## orthorhombic Ti₃S in Cmcm, no. 63
DFT-r2SCAN results
elastic stiffness C44: 77.2 GPa
elastic stiffness C55: 96.0 GPa
elastic stiffness C66: 76.0 GPa

## monoclinic Na₄GeSe₄·14H₂O in C2, no. 5
r2SCAN+rVV10 results
elastic stiffness C11: 33.9 GPa
elastic stiffness C12: 16.4 GPa
elastic stiffness C13: 18.0 GPa
elastic stiffness C22: 37.1 GPa
elastic stiffness C23: 15.7 GPa
elastic stiffness C33: 34.0 GPa

## LaPt4Al3 in R-3m
DFT-r2SCAN results
elastic stiffness C11: 248 GPa
elastic stiffness C12: 122 GPa
elastic stiffness C13: 93.8 GPa
elastic stiffness C33: 184 GPa
elastic stiffness C44: 60.4 GPa
elastic stiffness C14: -0.1 GPa

## monoclinic Ba₂CaAl₂P₄ in C2/m, no. 12
r2SCAN+rVV10 results
elastic stiffness C44: 23.2 GPa
elastic stiffness C55: 29.9 GPa
elastic stiffness C66: 36.7 GPa
elastic stiffness C15: 1.3 GPa
elastic stiffness C25: 0.0 GPa
elastic stiffness C35: 8.5 GPa

## monoclinic Rb₂RuCl₄F₂ in C2/m, no. 12
r2SCAN+rVV10 results
elastic stiffness C11: 25.2 GPa
elastic stiffness C12: 10.0 GPa
elastic stiffness C13: 12.1 GPa
elastic stiffness C22: 27.1 GPa
elastic stiffness C23: 12.8 GPa
elastic stiffness C33: 26.4 GPa

## monoclinic CaBiCuS₃ in P2₁/m, no. 11
DFT-r2SCAN results
elastic stiffness C11: 80.3 GPa
elastic stiffness C12: 35.4 GPa
elastic stiffness C13: 49.8 GPa
elastic stiffness C22: 124 GPa
elastic stiffness C23: 31.7 GPa
elastic stiffness C33: 90.3 GPa

## triclinic Mn₃Cr₂V(PO₄)₆ in P1, no. 1
r2SCAN+U results
elastic stiffness C44: 50.7 GPa
elastic stiffness C55: 45.4 GPa
elastic stiffness C66: 50.9 GPa
elastic stiffness C14: -8.9 GPa
elastic stiffness C15: -5.0 GPa
elastic stiffness C16: -3.6 GPa

## triclinic BiAlBr₆ in P-1, no. 2
r2SCAN+rVV10 results
elastic stiffness C45: -2.0 GPa
elastic stiffness C46: -1.6 GPa
elastic stiffness C56: 0.2 GPa

## tetragonal ordered Ta₀.₅Nb₀.₅W₃ in P4/mmm, no. 123
DFT-r2SCAN results
elastic stiffness C11: 449 GPa
elastic stiffness C12: 226 GPa
elastic stiffness C13: 185 GPa
elastic stiffness C33: 492 GPa
elastic stiffness C44: 113 GPa
elastic stiffness C66: 152 GPa

## triclinic barium pyrovanadate in P-1, no. 2
DFT-r2SCAN results
elastic stiffness C45: -3.2 GPa
elastic stiffness C46: -2.7 GPa
elastic stiffness C56: 0.7 GPa

## hexagonal LaCu₂Al₃ in P6/mmm, no. 191
DFT-r2SCAN results
elastic stiffness C11: 169 GPa
elastic stiffness C12: 56.2 GPa
elastic stiffness C13: 62.8 GPa
elastic stiffness C33: 187 GPa
elastic stiffness C44: 79.2 GPa

## Co2GaGe in Fm-3m
DFT-r2SCAN results
elastic stiffness C11: 269 GPa
elastic stiffness C12: 139 GPa
elastic stiffness C44: 51.8 GPa